r2SCAN gives lithium thioantimonate (Li3SbS4) (P-43m, cubic) ((001) plane strained biaxially by +1%, remaining dimensions unchanged) a computed minimum vertical band gap of 1.720 eV.